DFT results

* Si₃Ge(112) [diamond structure (110)]/GaAs(110) heterojunction: HSE06 (remark: not checked against measurements) valence band offset E_v(Si₃Ge) − E_v(GaAs) 0.03 eV, conduction band offset E_c(Si₃Ge) − E_c(GaAs) -0.46 eV
* SrInBi (space group P3m1): r2SCAN+rVV10 mean Bader basin volume V_Bader of Sr 22.1 Å³, mean Bader basin volume V_Bader of In 34.9 Å³, mean Bader basin volume V_Bader of Bi 46.2 Å³
* Mn₂CrO₄ (space group C2/c): r2SCAN+U B/G ratio 3.00, longitudinal sound velocity v_L 7.12 km/s, transverse speed of sound 3.42 km/s, mean sound velocity v_m 3.84 km/s, Debye characteristic temperature 515 K, glass limit of κ_lat 1.6 W/(m·K)
* aluminum germanium phosphorus silicon oxide glass (Ge/(Al+Ge+P+Si) = 0.22, P/(Al+Ge+P+Si) = 0.08, Si/(Al+Ge+P+Si) = 0.05): r²SCAN (remark: a learned potential made the glass) static dielectric constant 7.830
* BiVF₆ (space group R3̄), at the lattice parameters of BiCrF₆: TASK largest on-site spin moment 1.967 Bohr magnetons
* Zr6As2N (space group C2/m): r²SCAN mean interband ε″ (800–2500 nm) 29
* Fe₄Ni₃ (space group P1̄): PBEsol+DMFT at 600 K with a fixed double counting magnetic-ion character at the poorer band edge in DMFT, set to 0 if gapless or if a wide band determines the gap 0.00 %, site-averaged persistent magnetic moment μ_Fe in DMFT 2.03 Bohr magnetons
* Pt3AuInBi2Te (space group P3m1): r²SCAN theoretical E_g 0.00 eV
* CsBeAs (space group C2/m): r2SCAN+rVV10 principal component of the electric field gradient at the cesium site 6.46 ×10²¹ V/m², Cs-site field-gradient asymmetry parameter 0.04, unsigned quadrupole coupling constant (QCC) of Cs 0.536 MHz, Cs NQR frequency ν_NQR (highest line) 0.115 MHz, principal component of the electric field gradient at the beryllium site 0.84 ×10²¹ V/m², Be-site field-gradient asymmetry parameter 0.20
* Mg₃Te₂S (space group Cc): r²SCAN V/N 29.6 Å³/atom
* Al2SSe2 (space group Cc): DD-r2SCANH theoretical E_g 4.43 eV
* NaIO₃ (space group R3c), temperature: 300: Boltzmann equation in r2SCAN Tr(κ_L)/3 (r2SCAN, T = 300 K) 1.19 W/(m·K), minimum principal component of κ_ph(300 K) from the BTE at the r²SCAN level 1.18 W/(m·K), max/min LTC anisotropy at 300 K (DFT-r2SCAN + BTE) 1.03, r2SCAN BTE mode-averaged phonon linewidth normalized by frequency at 300 K 6.60 %, ratio of coherence conductivity κ_c to total lattice thermal conductivity κ_L at 300 K (BTE with the r2SCAN functional) 23.00 %
* MgAl₁₁ (space group P6/mmm): r²SCAN K_0 80 GPa
* Mn₂₂AgB₆ (space group Fm3̄m): r²SCAN net magnetization 0.22 Bohr magnetons per atom
* AgIn₈Bi₂ (space group C2/m): r²SCAN d_NN(Ag–In) 2.83 Å, closest In–In contact distance 3.08 Å, d_NN(In–Bi) 3.14 Å
* Sc₃In₃ZrSe₈ (space group R3̄m), substitutional Al impurity at the Zr site, under the most favorable growth conditions for the defect: r2SCAN+rVV10 with HSE06 band edges defect formation enthalpy with the Fermi energy at midgap 0.47 eV
* AuP (space group Imma): r2SCAN + spin-orbit coupling (remark: The undoped crystal's own electrons and holes change the coefficient by 10 μV/K or more up to 10¹⁸ per cm³ at 600 K and up to 10¹⁹ at 900 K, and the second set's often at heavier doping and lower temperature too. Those values hang on the gap, and on giving electrons and holes the same relaxation time. r2SCAN usually makes a gap too narrow. HSE06 gives these bands a gap of 1.19 eV) intrinsic thermopower at 600 K with a scattering rate proportional to the density of states -647 uV/K, intrinsic thermopower at 900 K with a scattering rate proportional to the density of states -432 uV/K
* Pb₂ZrTiO₆ (space group Pm): HSE06 theoretical E_g 3.50 eV
* ZrZnCu₄ (space group F4̄3m), at the lattice parameters of ZrAuCu₄: HSE06 wavenumber of the lowest-lying optical phonon at the Brillouin zone centre (negative if imaginary) 96.71 1/cm
* W3MoS8 (space group Imm2): GFN1-xTB (tight binding) (remark: doubtful: it relaxed to a cell whose proportions differ from the given one's by over 8%) directionally averaged hole effective mass (harmonic mean) 0.753 m₀
* olivine-type CaYGaO4 (space group Pnma), holes: r2SCAN + spin-orbit coupling Seebeck coefficient at 600 K and a carrier concentration of 1e+18 cm⁻³ 790 uV/K, Seebeck coefficient at 600 K and a carrier concentration of 1e+19 cm⁻³ 592 uV/K, Seebeck coefficient at 600 K and a carrier concentration of 1e+20 cm⁻³ 393 uV/K, Seebeck coefficient at 600 K and a carrier concentration of 1e+21 cm⁻³ 196 uV/K
* Ba₂Pt₃HgSn₄ (space group P4̄m2): MS-PBEl formation energy from the elements -0.75 eV per atom
* Mg₂AuAg (space group Fm3̄m): PBEsol DOS within ~0.2 eV of E_F 0.273 states/eV per atom, avg. Fermi velocity v_F 12.58 10⁵ m/s, direction-averaged Drude plasma frequency 8.238 eV, ρ_0λ averaged over transport directions 9.477 10⁻¹⁶ Ω m²
* VAu₂ (space group Cmcm): BEEF-vdW spin magnetic moment μ_S on the vanadium atom 2.24 Bohr magnetons